DFT results

## ScZr2Co3 (P4/mmm)
r2SCAN meta-GGA results
reflectance (450 nm): 51 %
reflectance (550 nm): 46 %
reflectance (633 nm): 45 %
reflectance (650 nm): 45 %

## tetragonal Zn2GeSe4 (I-42m, #121)
r2SCAN meta-GGA results
highest polar longitudinal frequency: 291 cm-1

## Al2MgO4 spinel (Fd-3m, #227), Al-on-Mg antisite defect
a hydrogen-like model (on r2SCAN's band mass) results
remark: a hydrogen-like estimate
defect's donor level by DD-RSH-CAM, below the conduction-band bottom: 0.09 eV
defect's deepest level by DD-RSH-CAM, from the nearer band edge: 0.09 eV

## orthorhombic LiB6C (011) surface (Amm2, #38), top layer B, then 2 B and Li
r2SCAN meta-GGA results
work function: 4.40 eV

## triclinic WLuO4Cl (P-1, #2), at 600 kelvin
r2SCAN meta-GGA results
lattice thermal conductivity (a): 1.4 W/(m K)
lattice thermal conductivity (b): 1.6 W/(m K)
lattice thermal conductivity (c): 1.4 W/(m K)

## Li2MgSnSe3S (P1)
PET-OMAD-S (machine-learned potential) results
lowest optical phonon at the zone centre (negative if imaginary): 66.60 cm⁻¹

## Na2CeNpCl8 (P-1)
r2SCAN+U results
energy above hull: 59 meV/atom
density: 3.30 g/cm³

## NaAgMnCl6 (C2)
r2SCAN+U+rVV10 results
magnetic moment: 0.00 μB per atom

## tetragonal barium holmium palladium oxide BaHo2PdO5 (P4/mbm, #127), at 300 kelvin
r2SCAN meta-GGA results
lattice thermal conductivity within one 100 nm grain (a): 2.4 W/(m K)
lattice thermal conductivity within one 100 nm grain (b): 2.4 W/(m K)
lattice thermal conductivity within one 100 nm grain (c): 3.1 W/(m K)

## CsFeP2O7 (P21/c)
r2SCAN+U results
shear modulus: 40.6 GPa
Young's modulus: 100 GPa
Poisson ratio: 0.23
density: 3.83 g/cm³
hydrostatic bulk modulus: 61.8 GPa
universal anisotropy index: 0.19

## MgAl2(PO4)3 (Cc)
HSE06 hybrid DFT results
sizes of the largest moments within atomic spheres (O): 0.29 μB

## cubic intermetallic Ti2RuIr (Fm-3m, #225)
r2SCAN meta-GGA results
volume: 14.6 Å³ per atom

## Co2ZrSi2 (I4/mmm), -3% uniaxial strain along [100]
mBEEF results
density of states within about 0.2 eV of the Fermi level: 0.388 states/eV per atom
energy relative to the unstrained cell: 11.02 meV/atom
uniaxial stress, positive in tension: -8.787 GPa

## Hg2SiSe4 (I-4)
r2SCAN meta-GGA results
magnetic moment: 0.00 μB per atom

## MgNiSn2 (Cmmm)
r2SCAN meta-GGA results
nearest neighbours (Ni–Sn): 2.58 Å
nearest neighbours (Mg–Ni): 2.77 Å

## MgCd2O3 (Cmc21), at 300 K
r2SCAN meta-GGA results
frequency below which heat is carried in 100 nm grains (50%): 60 cm-1
frequency below which heat is carried in 100 nm grains (90%): 132 cm-1

## tetragonal ruthenium oxide RuO2 (P4_2/mnm, #136)
MACE-MPA-0 (machine-learned potential) results
lowest optical phonon at the zone centre (negative if imaginary): 136.2 cm⁻¹

## trigonal K2CsAt3 (P-3m1, #164)
r2SCAN+rVV10 results
electron effective mass: 0.29 electron masses

## orthorhombic Ba3HgP8F48 (001) surface (Amm2, #38)
r2SCAN meta-GGA results
surface energy: 0.04 J/m²

## orthorhombic intermetallic BaY5Ag6 (Cmmm, #65)
r2SCAN meta-GGA results
volume: 25.2 Å³ per atom

## I-42d CuInSe2(110) on P-4m2 AlGaAs2(112) [zincblende (110)], fit 2
r2SCAN+rVV10 results
work of separation: 1.44 J/m²
shortest distance across: 2.33 Å
interface dipole: 0.03 eV

## tetragonal lithium copper manganese telluride LiCu2Mn5Te8 (P-4m2, #115), double counting: fixed, bands: r2scan, kelvin: 600, wavelength: 5000
r2SCAN+DMFT at 600 K with no U on the anions and a fixed double counting, paramagnetic, from the conductivity under 0.5 eV results
plasma energy of the conductivity under 0.5 eV by DMFT: 2.34 eV

## cubic bismuth gallium oxide Bi3Ga5O12 (Ia-3d, #230), Bi-on-Ga antisite defect, 16a position with (x, y, z) = (0, 0, 0)
r2SCAN with HSE06 band edges results
remark: further charges may be stable
emission width at 300 K (electron capture at charge +2): 0.75 eV

## monoclinic EuRbP4O12 (P2_1/c, #14)
r2SCAN meta-GGA results
formation energy: -2.56 eV per atom